At the HSE06+D3(BJ) level, MoReS4 [Pmmn] shows a volume of the conventional unit cell (12 atoms) of 197.8 Å³ and a volume per atom of 16.49 Å³.

According to DFT (PBE), 1T-lithium titanium disulfide [P-3m1] has a volume of the conventional unit cell of 63.64 Å³ and a number of atoms in the cell of 4.

At the DFT (PBEsol) level, Al2Ga2P3As [Pm] shows a volume of the conventional unit cell of 167.4 Å³, a number of formula units Z of 1 and a volume per atom of 20.92 Å³.

According to BEEF-vdW, WN2 (tungsten dinitride) [P6422] has a volume of the conventional unit cell (9 atoms) of 191.6 Å³.

At the DFT (PBE) level, GaBiO4 [P3121] shows a volume of the conventional unit cell (18 atoms) of 303.5 Å³ and a volume per atom of 16.86 Å³.

At the MACE-MPA-0 (machine-learned potential) level, YZr2Au [P4mm] shows a volume of the conventional unit cell (4 atoms) of 94.94 Å³.

According to r2SCAN meta-GGA, Co4RuAl5 [P4/mmm] has a volume of the conventional unit cell (Z = 1) of 118.2 Å³.

At the r2SCAN meta-GGA level, Ti4Zn3 [P6/mmm] shows a volume of the conventional unit cell of 107.9 Å³, a number of atoms in the cell of 7 and a volume per atom of 15.41 Å³.

According to r2SCAN+SOC, Tl3BiTe4 [I4/mmm] has a volume of the conventional unit cell (16 atoms) of 535.8 Å³.

At the PET-OMat-S (machine-learned potential) level, MnPdNiGa [I-4m2] shows a volume of the conventional unit cell (8 atoms) of 107.6 Å³.

At the mBEEF level, Rh3In2S2 [R-3m] shows a volume of the conventional unit cell (hexagonal axes, 21 atoms) of 371.5 Å³.

According to r2SCAN meta-GGA, Na3LuF7 [Cm] has a volume of the conventional unit cell (Z = 2) of 300.1 Å³.

According to DFT (PBEsol), Zr3HfO8 [R-3m] has a volume of the conventional unit cell (hexagonal axes) of 387.6 Å³ and a number of formula units Z of 3.

At the r2SCAN meta-GGA level, SrLiAgO2 [P-4m2] shows a volume of the conventional unit cell (Z = 4) of 307.0 Å³.

According to HSE06 hybrid DFT, Lu4Pd3PtBi4 [P-43m] has a volume of the conventional unit cell of 289.7 Å³ and a number of formula units Z of 1.

According to PET-OMAD-S (machine-learned potential), Mg3ZnS4 [P-43m] has a volume of the conventional unit cell of 173.6 Å³, a number of formula units Z of 1 and a volume per atom of 21.70 Å³.

At the r2SCAN+rVV10 level, LiGaHfBr6 [P-31c] shows a volume of the conventional unit cell of 530.6 Å³ and a number of formula units Z of 2.

According to r2SCAN+SOC, InGaAl3As5 [Imm2] has a volume of the conventional unit cell of 477.6 Å³ and a number of formula units Z of 2.

At the HSE06 hybrid DFT level, Ag4SnSb [C2/m] shows a volume of the conventional unit cell (12 atoms) of 249.1 Å³.

According to LAK, PbBi [Pm-3m] has a volume of the conventional unit cell of 69.65 Å³ and a number of atoms in the cell of 2.

According to AM05, K2MgH4 [I4/mmm] has a volume of the conventional unit cell (14 atoms) of 220.1 Å³ and a volume per atom of 15.72 Å³.

According to DFT (PBEsol), Sc2CdGa [Fm-3m] has a volume of the conventional unit cell of 313.9 Å³ and a number of atoms in the cell of 16.

According to PET-OMat-S (machine-learned potential), Ca3Cu2O4Cl2 [I4/mmm] has a volume of the conventional unit cell of 327.3 Å³ and a number of formula units Z of 2.

At the PET-OMat-S (machine-learned potential) level, Ti3NiSi4 [Pm] shows a volume of the conventional unit cell of 113.8 Å³ and a number of atoms in the cell of 8.